DFT results

compound; symmetry; functional; result
HfS4Se4Sn3; P3m1; r²SCAN+D3(BJ); unit cell volume (Z = 1) 295.8 Å³
VMnFe4; P-6m2; MACE-MPA-0 (machine-learned potential); "unit cell volume (12 atoms) 143.6 Å³; volume per atom 11.96 Å³"
Mg2Rh6C; Fm-3m; r²SCAN; unit cell volume (Z = 4) 485.6 Å³
ordered Sr0.5Ca0.5O; I41/amd; r²SCAN; "unit cell volume 248.2 Å³; number of atoms in the cell 16"
PdV4; Fmmm; HSE06; unit cell volume (Z = 4) 267.9 Å³
Ti4MoGeSi2; Imm2; HISS; "unit cell volume (Z = 2) 237.0 Å³; volume per atom 14.81 Å³"
Ba4P2Se; I41/amd; r²SCAN+rVV10; unit cell volume (Z = 4) 1081 Å³
Cu2SrZn2Zr; P-3m1; GGA-PBEsol; "unit cell volume 115.7 Å³; number of formula units Z 1"
GaGeTe3; P-31m; rev-vdW-DF2; "unit cell volume 299.6 Å³; number of formula units Z 2"
F8Li2Ni3; C2/m; r²SCAN; unit cell volume (Z = 2) 288.1 Å³
AuNiSn; P-62m; HSE06; "unit cell volume 150.3 Å³; number of atoms in the cell 9; volume per atom 16.70 Å³"
CsK2OCl; P4/mbm; GGA-PBEsol; unit cell volume (Z = 2) 292.5 Å³